Calculated properties

Sr5Co2N4 (P4/ncc)
functional: r2SCAN
CV,m at 50 K: 69 J/(mol K)
CV,m at 100 K: 150 J/(mol K)
CV,m at 200 K: 214 J/(mol K)
CV,m at 298 K: 240 J/(mol K)
CV,m at 600 K: 264 J/(mol K)
CV,m at 1000 K: 271 J/(mol K)

CaC2S2O6F6 (R-3)
functional: r²SCAN+rVV10
CV,m at 50 K: 87 J/(mol K)
CV,m at 100 K: 139 J/(mol K)
CV,m at 200 K: 218 J/(mol K)
CV,m at 298 K: 270 J/(mol K)
CV,m at 600 K: 357 J/(mol K)
CV,m at 1000 K: 394 J/(mol K)